DFT results

Calculations on rhombohedral Al4ZrCa (space group R-3m) with DFT-r2SCAN yield a unit cell volume (hexagonal axes) of 689.8 Å³, a number of atoms in the cell of 36 and a volume per atom of 19.16 Å³.
With r2SCAN+D3(BJ), we obtain for monoclinic Zn4AuPd3Sr4 (space group Pm) a unit cell volume of 264.5 Å³, a number of formula units Z of 1 and a volume per atom of 22.05 Å³.
Calculations on orthorhombic PdIrGe2 (space group Pmn21) with r2SCAN+SOC yield a unit cell volume (Z = 2) of 126.3 Å³.
Calculations on tetragonal TiTaN (space group P4/nmm) with PET-OMat-S (machine-learned potential) yield a unit cell volume of 77.32 Å³, a number of formula units Z of 2 and a volume per atom of 12.89 Å³.
With MACE-MPA-0 (machine-learned potential), we obtain for Au6Mn5 (space group Immm) (remark: not the ground state) a unit cell volume (22 atoms) of 382.7 Å³ and a volume per atom of 17.40 Å³.
With PET-MAD-S 1.6+D3(BJ) (machine-learned potential), we obtain for Ba3CdTa2O9 (space group P-3m1) a unit cell volume (Z = 1) of 216.2 Å³ and a volume per atom of 14.41 Å³.
Calculations on orthorhombic K4CsClI4 (space group Immm) with DFT-PBEsol yield a unit cell volume of 851.8 Å³ and a number of formula units Z of 2.
Calculations on orthorhombic CrTaSi (space group Pnma) with DFT-r2SCAN yield a unit cell volume of 172.8 Å³ and a number of formula units Z of 4.
With DFT-PBE, we obtain for tetragonal Cs3RbBrICl2 (space group P4/mmm) a unit cell volume of 392.4 Å³, a number of formula units Z of 1 and a volume per atom of 49.05 Å³.
Calculations on rhombohedral CoVSi (space group R-3m) with DFT (LDA) yield a unit cell volume (hexagonal axes) of 232.2 Å³ and a number of formula units Z of 6.
Calculations on orthorhombic CaTlCl3 (space group Cmcm) with r2SCAN+rVV10 yield a unit cell volume of 551.6 Å³ and a number of formula units Z of 4.
With DFT-r2SCAN, we obtain for monoclinic Al7NiCo4Pt2 (space group Pm) a unit cell volume (Z = 1) of 173.1 Å³.
With DFT-PBEsol, we obtain for Ca4FeMnNiC5 (space group Cm) a unit cell volume of 370.4 Å³ and a number of formula units Z of 2.
With DFT-r2SCAN, we obtain for triclinic Sr4Y2Se12P2 (space group P1) a unit cell volume (80 atoms) of 2449 Å³.
Calculations on cubic Cu7Ge (space group Fm-3m) with MS2 yield a unit cell volume of 372.3 Å³ and a number of atoms in the cell of 32.
With vdW-DF3-opt2, we obtain for orthorhombic FeLuO3 a unit cell volume of 217.2 Å³ and a number of formula units Z of 4.
With DFT-PBEsol, we obtain for monoclinic Al6As3SbP2 (space group Cm) a unit cell volume of 551.5 Å³ and a number of formula units Z of 2.
Calculations on cinnabar-type CdTe with DFT-PBEsol yield a unit cell volume of 180.3 Å³ and a number of formula units Z of 3.
Calculations on cubic WMo3 (space group Fm-3m) with SOGGA yield a unit cell volume (16 atoms) of 245.6 Å³.
Calculations on Ba4O3 (space group P-43m) with r2SCAN+D3(BJ) yield a unit cell volume (Z = 1) of 219.8 Å³.
Calculations on LaYAg2 (space group P4/mmm) with r2SCAN+SOC yield a unit cell volume (4 atoms) of 102.8 Å³ and a volume per atom of 25.69 Å³.
Calculations on orthorhombic AlTa3C4 (space group Cmmm) with MACE-MPA-0 (machine-learned potential) yield a unit cell volume of 174.9 Å³ and a number of atoms in the cell of 16.
Calculations on ErNbC2 (space group R-3m) with PET-OMat-S (machine-learned potential) yield a unit cell volume (hexagonal axes) of 156.8 Å³ and a number of atoms in the cell of 12.
With DFT-r2SCAN, we obtain for GdMnNi2Sb2 (space group I-42d) a unit cell volume (Z = 4) of 472.8 Å³.